α-BeO, H_i-F_O pair; PBE0; charge-state transition level (2+/0) referenced to the VBM: 4.74 eV; charge-state transition level (0/2-) referenced to the VBM: 8.92 eV
Mn2CuAl [P4mm]; r²SCAN; formation energy: -0.2 eV per atom
IrAu3 [Pm-3m]; SOGGA; average volume per atom: 16 A^3/atom
Gd2HgPb3 [Cmmm]; r²SCAN; formation energy: -0.5 eV per atom
NaCu2PdCl6 [R-3]; r²SCAN; magnetization M: 0.1 μ_B/atom
Mo3Se3S2Te [P1]; rVV10; bulk modulus K: 36 GPa
Hf2Co3Si4 [Cmce]; r²SCAN; PDOS(E_F) of hafnium 5d orbitals per eV per atom of Hf: 0.57; PDOS(E_F) of cobalt 3d orbitals per eV per atom of Co: 0.65; PDOS(E_F) of silicon 3p orbitals per eV per atom of Si: 0.16
C2/m As2Te3(001) on Ibam SiS2(010); r2SCAN+rVV10 with HSE06 band edges; valence band offset of As2Te3 with respect to SiS2: 2.06 eV; conduction band offset of As2Te3 with respect to SiS2: -1.15 eV